DFT results

Calculations on Bi3OBr7 in P3m1 with r²SCAN+rVV10 yield a unit cell volume (11 atoms) of 352.5 Å³.
With DFT (r2SCAN), we obtain for tetragonal MnFe2Co in I4/mmm (remark: doubtful: it relaxed to a cell whose proportions differ from the given one's by over 8%) a unit cell volume (Z = 2) of 98.03 Å³.
Calculations on rhombohedral HfTeCl2 in R3m with PET-MAD-S 1.6 (machine-learned potential) yield a unit cell volume (hexagonal axes) of 273.4 Å³, a number of formula units Z of 3 and a volume per atom of 22.78 Å³.
Calculations on orthorhombic Ba2AlSi in Amm2 with SevenNet-0 (machine-learned potential) yield a unit cell volume of 278.1 Å³, a number of atoms in the cell of 8 and a volume per atom of 34.76 Å³.